{"formula": "Ba7Ir(BO3)6", "sg": "R-3, no. 148", "xc": "r²SCAN", "per-atom electron population of the occupied O(2p) states": 5.1, "mean energy of the filled oxygen 2p states measured from the valence band edge [eV]": -3.22}
{"formula": "BaZrP", "sg": "P4/nmm, no. 129", "xc": "r²SCAN+rVV10", "per-atom electron population of the occupied Ba(5p) states": 6.0, "band center ε_5p − E_F of occupied Ba states [eV]": -14.15, "per-atom electron population of the occupied Zr(4d) states": 3.3, "band center ε_4d − E_F of occupied Zr states [eV]": -1.74, "per-atom electron population of the occupied P(3p) states": 4.3, "band center ε_3p − E_F of occupied P states [eV]": -3.08}
{"formula": "K4BeAs2", "sg": "R-3m, no. 166", "xc": "r²SCAN+rVV10", "per-atom electron population of the occupied K(3p) states": 6.0, "mean energy of the filled potassium 3p states measured from the valence band edge [eV]": -14.34, "per-atom electron population of the occupied As(4s) states": 1.6, "mean energy of the filled arsenic 4s states measured from the valence band edge [eV]": -9.16, "per-atom electron population of the occupied As(4p) states": 4.4, "mean energy of the filled arsenic 4p states measured from the valence band edge [eV]": -0.87}
{"formula": "Ca2PtCu3Ga4", "sg": "P-4m2, no. 115", "xc": "r²SCAN", "per-atom electron population of the occupied Pt(5d) states": 9.0, "band center ε_5d − E_F of occupied Pt states [eV]": -3.67, "per-atom electron population of the occupied Cu(3d) states": 9.7, "band center ε_3d − E_F of occupied Cu states [eV]": -3.33, "per-atom electron population of the occupied Ga(4s) states": 1.4, "band center ε_4s − E_F of occupied Ga states [eV]": -6.47}